ordered Sr0.25Ca0.75Mn2O4 (#6) by r2SCAN+U, quasi-harmonic to first order, at constant pressure, with the electrons' part, if any -> r2SCAN+U isobaric heat capacity at 300 K 139.3 J/(mol K)
LuCuO3 (#62) by r2SCAN+U, quasi-harmonic to first order, at constant pressure, with the electrons' part, if any -> r2SCAN+U isobaric heat capacity at 300 K 98.5 J/(mol K)
Bi2FeGaO6 (#1) by r2SCAN+U, quasi-harmonic to first order, at constant pressure, with the electrons' part, if any -> r2SCAN+U isobaric heat capacity at 300 K 201 J/(mol K)
Zn5Be4Fe3Si6O24 (#1) by r2SCAN+U, quasi-harmonic to first order, at constant pressure, with the electrons' part, if any -> r2SCAN+U isobaric heat capacity at 300 K 693 J/(mol K)
murdochite-type Ni6MnO8 (Fm-3m) by r2SCAN+U, quasi-harmonic to first order, at constant pressure, with the electrons' part, if any -> r2SCAN+U isobaric heat capacity at 300 K 296 J/(mol K)
Cu2FeO4 (#74) by r2SCAN+U, quasi-harmonic to first order, at constant pressure, with the electrons' part, if any -> r2SCAN+U isobaric heat capacity at 300 K 140.0 J/(mol K)
rhombohedral CuFeO2 by r2SCAN+U, quasi-harmonic to first order, at constant pressure, with the electrons' part, if any -> r2SCAN+U isobaric heat capacity at 300 K 79.6 J/(mol K) [observed: heat capacity = 19.13 cal/(mol K) (298 K)]
Ca2NiWO6 (#14) by r2SCAN+U, quasi-harmonic to first order, at constant pressure, with the electrons' part, if any -> r2SCAN+U isobaric heat capacity at 300 K 197 J/(mol K)
YMoO3 (#62) by r2SCAN+U, quasi-harmonic to first order, at constant pressure, with the electrons' part, if any -> r2SCAN+U isobaric heat capacity at 300 K 100.0 J/(mol K)
FeAlTiO5 (#36) by r2SCAN+U, quasi-harmonic to first order, at constant pressure, with the electrons' part, if any -> r2SCAN+U isobaric heat capacity at 300 K 144.8 J/(mol K)
VO (#59) by r2SCAN+U, quasi-harmonic to first order, at constant pressure, with the electrons' part, if any -> r2SCAN+U isobaric heat capacity at 300 K 39.8 J/(mol K) [observed: VO (Fm-3m): heat capacity = 10.86 cal/(mol K) (298 K)]
LaTiRuO6 (#182) by r2SCAN+U, quasi-harmonic to first order, at constant pressure, with the electrons' part, if any -> r2SCAN+U isobaric heat capacity at 300 K 172.8 J/(mol K)
FeOF (#84) by r2SCAN+U, quasi-harmonic to first order, at constant pressure, with the electrons' part, if any -> r2SCAN+U isobaric heat capacity at 300 K 60.0 J/(mol K)
Y4Cr2NbSbO14 (C2/m) by r2SCAN+U, quasi-harmonic to first order, at constant pressure, with the electrons' part, if any -> r2SCAN+U isobaric heat capacity at 300 K 431 J/(mol K)
MgRh2TiO6 (#146) by r2SCAN+U, quasi-harmonic to first order, at constant pressure, with the electrons' part, if any -> r2SCAN+U isobaric heat capacity at 300 K 184 J/(mol K)
BaMn2O4 (#60) by r2SCAN+U, quasi-harmonic to first order, at constant pressure, with the electrons' part, if any -> r2SCAN+U isobaric heat capacity at 300 K 140.0 J/(mol K)